Q: What does DFT-r2SCAN give for tetragonal SrMoFeP₂ (I4̄m2, #119)?
A: The unit cell volume is 187.3 Å³ and the number of formula units Z is 2.

Q: What does PET-OMAD-S (machine-learned potential) give for defect chalcopyrite mercury thiogallate?
A: The cell volume (Z = 2) is 311.3 Å³.

Q: What does DFT-r2SCAN give for monoclinic Ga₂TaNbO₈ (P2, #3)?
A: The unit cell volume is 127.2 Å³, the number of formula units Z is 1 and the volume per atom is 10.60 Å³.

Q: What does DFT (LDA) give for rhombohedral Cd₂HgZnSe₄ (R3m, #160)?
A: The unit cell volume (hexagonal axes) is 631.7 Å³, the number of atoms in the cell is 24 and the volume per atom is 26.32 Å³.

Task: estimate the DFT-r2SCAN result for trigonal KTa(PO₄)₂ (P3̄, #147).
Answer: unit-cell volume (12 atoms) 179.9 Å³

Task: estimate the DFT-PBE result for monoclinic In₂Sb₂SeTe₅ (Cm, #8).
Answer: cell volume 670.8 Å³ and number of formula units Z 2

Q: What does DFT-r2SCAN give for orthorhombic Hf₄AuC₂ (Cmcm, #63)?
A: The unit-cell volume is 450.5 Å³, the number of atoms in the cell is 28 and the volume per atom is 16.09 Å³.

Task: estimate the DFT-HSE06 result for Y3PSb2 (I4/mmm).
Answer: cell volume V 328.4 Å³ and number of atoms in the cell 12

Q: What does r2SCAN+rVV10 give for C16H6F4N4 (P21/c)?
A: The volume of the unit cell (Z = 2) is 627.0 Å³.

Q: What does MACE-MPA-0 (machine-learned potential) give for NbWAl10 (P312)?
A: The conventional cell volume (12 atoms) is 185.1 Å³ and the volume per atom is 15.42 Å³.

Task: estimate the HSE06+D3 result for monoclinic TaNb₂Se₆H₃ (Cc, #9).
Answer: conventional cell volume 800.7 Å³ and number of formula units Z 4

Q: What does HSE06+D3 give for rhombohedral Cs₈TaNbAs₂S₆ (R3, #146)?
A: The unit cell volume (hexagonal axes, 216 atoms) is 7953 Å³.

Q: What does DFT-r2SCAN give for hexagonal Hf₅Zr₄ (P6₃/mcm, #193)?
A: The volume of the unit cell is 405.0 Å³ and the number of formula units Z is 2.

Task: estimate the PET-OMAD-S (machine-learned potential) result for tetragonal Pt₃Sb (I4/mmm, #139).
Answer: unit cell volume 264.0 Å³ and number of atoms in the cell 16

Q: What does r2SCAN+rVV10 give for monoclinic Rb₂TlGaBr₄ (P2/m, #10)?
A: The unit cell volume is 292.6 Å³ and the number of atoms in the cell is 8.

Q: What does rev-vdW-DF2 give for CdI2-type hafnium disulfide?
A: The volume of the conventional unit cell is 65.52 Å³ and the number of atoms in the cell is 3.